Calculated properties

formula & symmetry & theory & result \\
\hline
VP2O7 & P2_1/c, #14 & r2SCAN+U & mh* along b 3.2 mₑ \\
Ba3MnTi2O9 & P6_3mc, #186 & r2SCAN+U & mh (∥ ab) 2.3 mₑ; hole effective mass along c 3.0 mₑ \\
TlHgAuS2 & P2/c & r2SCAN+rVV10 & mh* along b 0.48 mₑ; mh* at 6° from [10−1] 0.79 mₑ; mh* at 17° from [101] 3.5 mₑ \\
Ca2BeGe2O7 & P-42_1m, #113 & r²SCAN & mh (∥ ab) 3.1 mₑ; hole effective mass along c 21 mₑ \\
C5H8O7P2S2 & C2/c & r2SCAN+rVV10 & mh* (3° from c) 1.6 mₑ; m* of holes at 3° from the normal to (100) 4.2 mₑ; mh* along b 12 mₑ \\
CaMg14CrO16 & Pmmm, #47 & r2SCAN+U & mh* (∥ a) 2.1 mₑ; hole effective mass along c 50 mₑ \\
LaAs2 & P2_1/c, #14 & r2SCAN+rVV10 & hole effective mass mh* at 32° from the (001) normal 0.34 mₑ; mh* along b 0.36 mₑ; hole effective mass at 32 degrees from the crystallographic a direction 4.3 mₑ \\